DFT results

Within rVV10, Y2InSbTe6 in Cm is found to have a conventional cell volume (Z = 2) of 694.1 Å³.
tetragonal Hf2Rh in #140 was studied in PBEsol, where its conventional cell volume (Z = 4) equals 225.6 Å³ and its volume per atom equals 18.80 Å³.
cubic Gd6Zn23Ge in #225 was studied in PBE+U, where its conventional cell volume (120 atoms) equals 2167 Å³.
Sn2Ge4Se2Te3S in Cm was studied in PBEsol, where its conventional cell volume equals 606.7 Å³ and its number of formula units Z equals 2.
Within optPBE-vdW, tetragonal KNaOsO4 in #82 is found to have a conventional cell volume (14 atoms) of 274.9 Å³.
U2RuC2 in I4/mmm was studied in r2SCAN, where its conventional cell volume (10 atoms) equals 149.0 Å³.
Within r2SCAN+rVV10, monoclinic K2InNpCl6 in #12 is found to have a conventional cell volume of 662.4 Å³ and a number of atoms in the cell of 20.
Within LDA, monoclinic CdNiCl4 in #12 is found to have a conventional cell volume of 241.4 Å³ and a number of formula units Z of 2.
Al2AsBi in R3m was studied in PET-OMAD-S (machine-learned potential), where its conventional cell volume (hexagonal axes) equals 325.3 Å³ and its number of formula units Z equals 3.
Within r2SCAN, MgNiPt2 in Cmmm is found to have a conventional cell volume (Z = 2) of 112.9 Å³.
Within r2SCAN+rVV10, orthorhombic NiZrSe5 in #63 is found to have a conventional cell volume of 622.4 Å³ and a number of formula units Z of 4.
Within r2SCAN, tetragonal ZrNiCuSi2 in #119 is found to have a conventional cell volume of 138.6 Å³ and a number of atoms in the cell of 10.
Within PBE, orthorhombic NbWCN in #25 is found to have a conventional cell volume (4 atoms) of 43.20 Å³.
rhombohedral InGa3P4 in #160 was studied in CAM-B3LYP, where its conventional cell volume (hexagonal axes) equals 519.9 Å³ and its number of atoms in the cell equals 24.
hexagonal Ti2Si in #189 was studied in optB86b-vdW, where its conventional cell volume (Z = 3) equals 140.2 Å³.
RuAl in P2/m was studied in PBEsol, where its conventional cell volume equals 81.88 Å³ and its number of formula units Z equals 3.
c-Na3PSe4 was studied in LDA, where its conventional cell volume (16 atoms) equals 358.4 Å³ and its volume per atom equals 22.40 Å³.
antiperovskite Ba3SnO was studied in PET-OMat-S (machine-learned potential), where its conventional cell volume equals 168.3 Å³, its number of atoms in the cell equals 5 and its volume per atom equals 33.66 Å³.
LuCuSe2 in P-4n2 was studied in r2SCAN+D4, where its conventional cell volume equals 174.6 Å³ and its number of atoms in the cell equals 8.
Within PET-OMat-S (machine-learned potential), monoclinic CoFe in #11 is found to have a conventional cell volume (Z = 2) of 45.57 Å³ and a volume per atom of 11.39 Å³.
tetragonal Sc2Al2BiSb in #107 was studied in r2SCAN, where its conventional cell volume (12 atoms) equals 268.9 Å³.
Ru3Ni in Pmmm was studied in PBEsol, where its conventional cell volume (Z = 1) equals 50.73 Å³ and its volume per atom equals 12.68 Å³.
tetragonal BaFe2C2 in #139 was studied in PET-OMat-S (machine-learned potential), where its conventional cell volume equals 141.6 Å³ and its number of formula units Z equals 2.
Within PBEsol, rhombohedral LiPtH2 in #166 is found to have a conventional cell volume (hexagonal axes, 12 atoms) of 100.9 Å³.